Calculated properties

At the r2SCAN+rVV10 level, InTi₃Se₆ [P-3m1] shows a ⟨V_Bader⟩(In) of 27.8 Å³, a ⟨V_Bader⟩(Ti) of 9.6 Å³ and a ⟨V_Bader⟩(Se) of 27.9 Å³.
At the r2SCAN+U shifted to the HSE06 gap level, Na2ScMoO4 [P2/m] shows a n(589 nm, E ⊥ ab) of 1.96, a n_a(589 nm) of 2.16 and a b-axis refractive index at 589 nm of 2.16.
At the r2SCAN+rVV10 level, CdGa4Sb4S [R3m] shows a Debye velocity v_D of 2.63 km s⁻¹, a max. P-wave velocity V_P over all directions of 4.55 km s⁻¹, a minimum sound velocity over all directions of 1.94 km s⁻¹, a polycrystalline acoustic impedance of 23.0 MRayl and a Cahill–Watson–Pohl κ_L,min at T = 300 K of 0.52 W/m·K.
According to r2SCAN with HSE06's shift, a-Si–Mg–O–N (24.7 at.% Si, 18.6 at.% Mg, 34 at.% O and 22.7 at.% N) (remark: a learned potential made the glass) has a calculated Tauc bandgap E_g of 4.938 eV and a real part of the refractive index at 633 nm of 1.746.